## strontium peroxide (SrO$_2$) (space group Cmce, no. 64)
hybrid DFT (HSE06) results
theoretical E$_g$ (direct): 5.44 eV